{"compound": "MnBa₂Se₂F₂", "space_group": "P-4m2", "method": "r2SCAN and HSE06", "maximum thickness-shear electromechanical coupling coefficient k² [%]": 0.2, "maximum e_31,f [C/m²]": 0.11, "largest energy harvesting figure of merit e_31,f²/ε [GPa]": 0.12}
{"compound": "LaBSe₃", "space_group": "Pna2₁", "method": "r2SCAN", "maximum thickness-shear electromechanical coupling coefficient k² [%]": 2.4, "maximum e_31,f [C/m²]": 0.32, "largest energy harvesting figure of merit e_31,f²/ε [GPa]": 0.83}
{"compound": "BiRhSe", "space_group": "P213", "method": "r2SCAN", "maximum thickness-shear electromechanical coupling coefficient k² [%]": 0.2, "maximum e_31,f [C/m²]": 0.25, "largest energy harvesting figure of merit e_31,f²/ε [GPa]": 0.2}
{"compound": "ordered Hg₀.₅Zn₀.₅Se", "space_group": "Pmn2₁", "method": "r2SCAN+rVV10 and r2SCAN", "maximum thickness-shear electromechanical coupling coefficient k² [%]": 2.0, "maximum e_31,f [C/m²]": 0.35, "largest energy harvesting figure of merit e_31,f²/ε [GPa]": 0.96}
{"compound": "β-NaFeO2-type lithium indium disulfide", "method": "r2SCAN", "maximum thickness-shear electromechanical coupling coefficient k² [%]": 4.2, "maximum e_31,f [C/m²]": 0.33, "largest energy harvesting figure of merit e_31,f²/ε [GPa]": 1.5}
{"compound": "ordered Sr₀.₂₅Ca₀.₇₅VO₃", "space_group": "Pm", "method": "r2SCAN+U and HSE06", "maximum thickness-shear electromechanical coupling coefficient k² [%]": 2.4, "maximum e_31,f [C/m²]": 1.37, "largest energy harvesting figure of merit e_31,f²/ε [GPa]": 3.2}
{"compound": "iodide sodalite (Al₃Na₄Si₃O₁₂I)", "method": "r2SCAN", "maximum thickness-shear electromechanical coupling coefficient k² [%]": 4.7, "maximum e_31,f [C/m²]": 0.29, "largest energy harvesting figure of merit e_31,f²/ε [GPa]": 1.8}
{"compound": "SnGaAgSe₄", "space_group": "I-4", "method": "r2SCAN+rVV10 and r2SCAN", "maximum thickness-shear electromechanical coupling coefficient k² [%]": 1.3, "maximum e_31,f [C/m²]": 0.17, "largest energy harvesting figure of merit e_31,f²/ε [GPa]": 0.33}
{"compound": "Al2GeTe", "space_group": "I-42d", "method": "r2SCAN+rVV10 and r2SCAN", "maximum thickness-shear electromechanical coupling coefficient k² [%]": 0.8, "maximum e_31,f [C/m²]": 0.19, "largest energy harvesting figure of merit e_31,f²/ε [GPa]": 0.3}
{"compound": "TaLaSr₂N₄", "space_group": "Pmn2₁", "method": "r2SCAN", "maximum thickness-shear electromechanical coupling coefficient k² [%]": 33.1, "maximum e_31,f [C/m²]": 2.08, "largest energy harvesting figure of merit e_31,f²/ε [GPa]": 25.2}
{"compound": "selenium monosulfide (SeS)", "space_group": "P2₁2₁2₁", "method": "r2SCAN+rVV10 and r2SCAN", "maximum thickness-shear electromechanical coupling coefficient k² [%]": 0.1, "maximum e_31,f [C/m²]": 0.03, "largest energy harvesting figure of merit e_31,f²/ε [GPa]": 0.02}
{"compound": "Ba₃P₄", "space_group": "Fdd2", "method": "r2SCAN+rVV10 and r2SCAN", "maximum thickness-shear electromechanical coupling coefficient k² [%]": 0.0, "maximum e_31,f [C/m²]": 0.10, "largest energy harvesting figure of merit e_31,f²/ε [GPa]": 0.1}